DFT results

When SrGa$_2$P$_2$ (#166) is calculated with SOGGA11, the volume of the unit cell (hexagonal axes) is 344.5 Å³ and the number of formula units Z is 3. We ran DFT (r2SCAN) on CaTa$_2$S$_4$ (#58) and found that its unit cell volume (Z = 2) is 274.5 Å³. We ran DFT (r2SCAN) on Ni$_3$Cu$_2$Si$_2$ (#166) and found that its volume of the conventional unit cell (hexagonal axes, Z = 3) is 239.2 Å³. When V$_{12}$Zn$_3$HgN$_2$ (#107) is calculated with SevenNet-0 (machine-learned potential), the unit cell volume (36 atoms) is 469.6 Å³ and the volume per atom is 13.05 Å³.